| Compound | Symmetry | Method | Result |
|---|---|---|---|
| Zn10SSe8Te | Cm, No. 8 | Stillinger-Weber (force field) | cell volume V 924.0 Å³; number of formula units Z 2; volume per atom 23.10 Å³ |
| In6BAs7 | R3m, No. 160 | GFN1-xTB (tight binding) | cell volume V (hexagonal axes) 1087 Å³; number of formula units Z 3 |